Computed values

We ran r2SCAN on Ag2InGa in R3m and found that its absolute value of eQV_zz/h at the gallium nucleus is 24.6 MHz and its highest Ga NQR frequency is 12.3 MHz.
When Ba$_2$RuCuGa$_6$ in R$\bar{3}$m is calculated with r2SCAN, the absolute value of eQV_zz/h at the ruthenium nucleus is 19.1 MHz, the highest Ru NQR frequency is 5.73 MHz, the electric field gradient V$_{zz}$ at Cu is 2.27 ×10²¹ V/m², the asymmetry parameter of the electric field gradient at Cu is 0.00, the absolute value of eQV_zz/h at the copper nucleus is 12.1 MHz and the highest Cu NQR frequency is 6.04 MHz.
When V$_3$Zn$_2$N in P4$_1$32 is calculated with r2SCAN, the absolute value of eQV_zz/h at the zinc nucleus is 5.51 MHz, the highest Zn NQR frequency is 1.65 MHz, the electric field gradient V$_{zz}$ at N is -0.45 ×10²¹ V/m², the asymmetry parameter of the electric field gradient at N is 0.00, the absolute value of eQV_zz/h at the nitrogen nucleus is 0.220 MHz and the highest N NQR frequency is 0.165 MHz.
When Co$_2$NiCu in P4mm is calculated with r2SCAN, the absolute value of eQV_zz/h at the copper nucleus is 0.238 MHz and the highest Cu NQR frequency is 0.119 MHz.
We ran r2SCAN on GdPd$_2$Si in Pnma and found that its absolute value of eQV_zz/h at the palladium nucleus is 107 MHz, its highest Pd NQR frequency is 29.4 MHz, its electric field gradient V$_{zz}$ at Si is 1.80 ×10²¹ V/m² and its asymmetry parameter of the electric field gradient at Si is 0.87.
We ran r2SCAN+U+rVV10 on Rb$_2$CuHgBr$_6$ in P2$_1$/c and found that its absolute value of eQV_zz/h at the copper nucleus is 42.4 MHz and its highest Cu NQR frequency is 21.2 MHz.
We ran r2SCAN on LiHfF5 in C2/c and found that its absolute value of eQV_zz/h at the hafnium nucleus is 2820 MHz and its highest Hf NQR frequency is 604 MHz.
When ScPtAl in Pnma is calculated with r2SCAN, the absolute value of eQV_zz/h at the aluminum nucleus is 5.05 MHz and the highest Al NQR frequency is 1.37 MHz.
We ran r2SCAN+rVV10 on C$_{16}$H$_{10}$F$_4$I$_2$N$_6$O$_2$ in P$\bar{1}$ and found that its absolute value of eQV_zz/h at the iodine nucleus is 2144 MHz and its highest I NQR frequency is 642 MHz.
We ran r2SCAN on PdCuAu2 in P4/mmm and found that its absolute value of eQV_zz/h at the copper nucleus is 2.08 MHz and its highest Cu NQR frequency is 1.04 MHz.
We ran r2SCAN+U on K$_2$CoPt$_2$O$_6$ in C2/m and found that its absolute value of eQV_zz/h at the cobalt nucleus is 113 MHz and its highest Co NQR frequency is 24.1 MHz.
We ran r2SCAN on Ba$_2$MgIr$_4$Si$_4$ in Cmcm and found that its absolute value of eQV_zz/h at the magnesium nucleus is 15.7 MHz and its highest Mg NQR frequency is 4.64 MHz.